Crystal, Symmetry, Case, Functional, Remark, Result, observed
Li2BaCoO4, I-42m, -, r²SCAN+U, -, average spin moment ms per Co site including the moments it induces 5 Bohr magnetons, -
NaPrTiO4, P4/nmm, "Na/Pr site exchange, charge: 0", r2SCAN, -, antisite pair formation energy (nearby sites) 1.44 eV, -
ScCu2Ga on AlGaAs2(001), -, -, r²SCAN with HSE06 band edges, this method failed its lab check, φBn 0.60 eV; φBp 1.14 eV, -
CaRuO4, I4_1/a, -0.5% biaxial strain in the (001) plane, HSE06, -, frequency of the lowest Γ-point optical mode (negative values denote imaginary frequencies) 85.78 1/cm, -
Ca2N, Fd-3m, -, r2SCAN, -, formation energy per atom -0.88 eV atom⁻¹, -
MgCd2ZnSe4, I-4, electrons, HSE06 + spin-orbit coupling, -, largest ratio of power factor to scattering time at 300 K 1.6 ×10¹⁰ W/(m K² s); largest ratio of power factor to scattering time at 600 K 4.3 ×10¹⁰ W/(m K² s); largest ratio of power factor to scattering time at 900 K 7.6 ×10¹⁰ W/(m K² s), -
ZrCoGe2, P4/nmm, -, HSE06, -, average volume per atom 15.8 Å3/atom, -
V6RhPd, Pm-3, -, HSE06, -, density of electronic states g(E) within roughly 0.4 eV on either side of the Fermi level 0.778 states/eV per atom, -
Rb2PdHg2Cl8, C2/m, -, PBEsol, -, static εr 9.3, -
Ag2CdGeS4, I-42m, -, HSE06 + spin-orbit coupling, -, undoped thermopower at 900 K with ∇T along a -649 uV/K; undoped c-axis Seebeck coefficient at 900 K -684 uV/K, -
LiLa2AgO2S2, P-4m2, -, PBEsol, doubtful, electron effective mass m* 0.39 m₀, -
RbKNbF6, P-31c, -, r2SCAN, -, average volume per atom 19.5 Å3/atom, -
Cu3TeS3F, R3m, -, r2SCAN, signs depend on the cell's orientation, lattice-mediated part of the Pockels coefficient r22 -0.57 pm/V; lattice-mediated part of the Pockels coefficient r33 1.25 pm/V; lattice-mediated part of the Pockels coefficient r13 0.51 pm/V; lattice-mediated part of the Pockels coefficient r51 -1.77 pm/V, -
CrF2, P2_1/c, -, r²SCAN+U, -, average Cr Bader charge 1.60 e; average F Bader charge -0.80 e, -
MgS, P6_3mc, at 10 GPa, r2SCAN, -, frequency of the lowest Γ-point optical mode (negative values denote imaginary frequencies) 17.56 1/cm; mean clamped-ion dielectric constant 3.835; mean long-wavelength refractive index 1.958; birefringence Δn (ne − no) 0.003, "MgS (Fm-3m) at ambient pressure: refractive index = 2.271 (at 589 nm, 298 K); MgS (rock-salt, Fm-3m) at ambient pressure: electronic permittivity = 5.11"
CuHf2N3, R-3m, -, HSE06, -, theoretical band gap 2.42 eV, -